Formula; Symmetry; Method; Result
triclinic AlGa2In3P2As4; P1; r²SCAN; "volume of the conventional unit cell (Z = 1) 294.7 Å³; volume per atom 24.56 Å³"
rhombohedral RbClO3; R3m; PBE+D3; volume of the conventional unit cell (hexagonal axes, 15 atoms) 270.0 Å³